DFT results

Formula	Space group	Case	experiment	Functional	Remark	Result
hexagonal V4AgGaC2	P-6m2	-	-	DFT (r2SCAN)	-	Ag-site V_zz -6.84 ×10²¹ V/m²; EFG asymmetry (Ag) 0.00; Ga-site V_zz -13.2 ×10²¹ V/m²; EFG asymmetry (Ga) 0.00; unsigned quadrupole coupling constant (QCC) of Ga 54.7 MHz; highest Ga NQR frequency 27.3 MHz
monoclinic BaRh2Si9	C2/c	substitutional N on the Si site, 8f site at (0.0, 0.34, 0.52), most favorable growth conditions for the defect	-	r2SCAN with HSE06 band edges	-	defect formation energy ΔH_D,q (q = -1, E_F = E_V) 3.27 eV
monoclinic Sr6IrCu	C2/m	-	-	r2SCAN+rVV10	-	shear modulus 9.8 GPa; Young's modulus (Y) 24.7 GPa; Poisson's ratio 0.25; density 3.83 g/cm³; bulk modulus −V(∂P/∂V) 16.3 GPa; A_U 0.46
rhombohedral Ra2LaSbO6	R-3	-	-	DFT (r2SCAN)	doubtful: the cell may not be fully relaxed	lowest Γ-point phonon frequency excluding acoustic modes (imaginary reported as negative) 55.50 cm-1
tetragonal EuRhSi	P4/nmm	-	-	DFT-PBEsol	without LO-TO splitting	top zone-centre optical mode 344 cm-1
WRh3	P63/mmc	-	-	DFT (r2SCAN)	-	phonon cutoff frequency 262 cm-1; phonon band center 173 cm-1; Debye temperature θ_D from the average phonon frequency 332 K; largest phonon band gap 0 cm-1; phonon zero-point energy E_ZP 32.2 meV/atom; isochoric specific heat capacity (298 K) 0.190 J/g·K
rhombohedral Li2ScIO6	R3	-	-	DFT (r2SCAN)	-	E_form -1.87 eV atom⁻¹
triclinic niobia	P1	substitutional Cl on the O site, crystallographic site 1a located at 0.62, 0.4, 0.85	-	r2SCAN with HSE06 band edges	further charges may be stable	ZPL for capture of a valence-band hole (initial charge state 0) 2.75 eV; E_rel (h⁺ capture at q = 0) 0.61 eV; mean phonon energy ħω for hole capture at q = 0 85 meV; lower bound on the Huang–Rhys factor S for hole capture in charge state 0 7.1; emission peak energy for radiative hole capture in charge state 0 2.15 eV
hcp cadmium metal	-	-	resistivity = 6.8 μΩ cm (hexagonal, single crystal, in the basal plane, 293 K), resistivity = 7.73 μΩ cm (along c, near 273 K (temperature printed as 237 K)), electron–phonon coupling constant = 0.38 (hcp)	DFT (r2SCAN)	-	lowest Γ-point phonon frequency excluding acoustic modes (imaginary reported as negative) 36.01 cm-1; basal-plane resistivity due to electron-phonon scattering at 300 K 11.43 μΩ cm; phonon-induced electrical resistivity in the c direction at 300 K 19.20 μΩ cm; EPC constant λ 0.798; conduction-electron mean free path at 300 K 10.01 nm
hP12-tungsten diboride	P63/mmc	absolute temperature 300 K	-	DFT (r2SCAN)	-	median mean free path of heat carriers 230 nm; thermal-conductivity-weighted median phonon group velocity 3.3 km/s; median lifetime of the phonons responsible for heat conduction 70 ps
MgCo2Mn2O8	Imm2	-	-	r2SCAN+U	-	hull distance 31 meV/atom; density 4.77 g/cm³
orthorhombic TaRh2Pt3	Fddd	-	-	DFT (r2SCAN)	-	CIE 1976 lightness 82; a* value 2; CIE b* 3; metric chroma C*_ab 3
monoclinic Rb2CrU2Se6	C2/m	-	-	r2SCAN+rVV10	-	nearest-neighbour Cr–Se distance 2.64 angstrom; nearest-neighbour U–Se distance 2.86 angstrom; nearest-neighbour Rb–Se distance 3.40 angstrom
Y2MnN3	Immm	-	-	DFT (r2SCAN)	-	b-axis hole effective mass 0.76 m_e; m_h* (∥ a) 0.83 m_e; hole effective mass along the c axis 0.88 m_e
SrAg5 (0001)/hexagonal MoS2 (0001) Schottky contact	-	-	-	r2SCAN+rVV10 with HSE06 band edges	this method failed a lab check: a barrier's change between two metals on one substrate	Φ_Bn 0.411 eV; Φ_Bp 1.04 eV
orthorhombic NbV2Si	Ama2	+1% biaxial strain parallel to (100)	-	DFT (LDA)	-	theoretical electronic band gap 0.00 eV
SrNi2Zn3	P6/mmm	Fe substituting for Ni, 1 in 12	-	DFT (r2SCAN)	-	lattice parameter along the a axis 5.428 angstrom; lattice parameter c 3.874 angstrom; mean distance between the dopant and its 6 nearest neighbours 2.537 angstrom; change in average atomic volume 0.626 %
monoclinic Na3AgZr2Se6	C2/m	-	-	DFT (r2SCAN)	-	Ag-site V_zz 2.37 ×10²¹ V/m²; EFG asymmetry (Ag) 0.17; Zr-site V_zz -1.18 ×10²¹ V/m²; EFG asymmetry (Zr) 0.24; unsigned quadrupole coupling constant (QCC) of Zr 5.02 MHz; highest Zr NQR frequency 1.49 MHz
orthorhombic BaCuSn2S4	Cmcm	-	-	hybrid DFT (HSE06)	-	theoretical electronic band gap 0.00 eV
orthorhombic Pd3InO6	Cmmm	-	-	DFT (r2SCAN)	-	nearest-neighbour Pd–O distance 1.96 angstrom; nearest-neighbour In–O distance 2.23 angstrom
CdHg2Zn2Se5	Imm2	(010) surface, 8.3 Å film	-	DFT (r2SCAN)	-	VBM depth below vacuum 5.63 eV
Pd4Ni2Ge2Si	Amm2	(010) surface, 16.3 Å film	-	HISS	doubtful: it includes the strain energy of another functional's geometry	γ_surf 1.75 J m-2
hexagonal Ag2PdO3	P63cm	-	-	DFT (r2SCAN)	-	a-axis lattice thermal conductivity at 300 K (r2SCAN, phonon BTE) 3.00 W/mK; b-axis κ_l at T = 300 K obtained by solving the BTE with the r²SCAN functional 3.00 W/mK; lattice thermal conductivity along [001] at 300 K obtained by solving the BTE with r2SCAN force constants 3.37 W/mK; κ-weighted median phonon MFP (r2SCAN, BTE, 300 K) 8.3 nm; average LTC at 300 K excluding isotope scattering, from r2SCAN Boltzmann transport calculations 3.23 W/mK; r2SCAN BTE 4ph share of heat-carrying phonon scattering at T = 300 K 12.9 %
orthorhombic La3Y3Si4	Amm2	-	-	DFT (r2SCAN)	-	number of 3p electrons per silicon atom in filled states 3.0; occupied Si 3p band centre relative to E_F -2.29 eV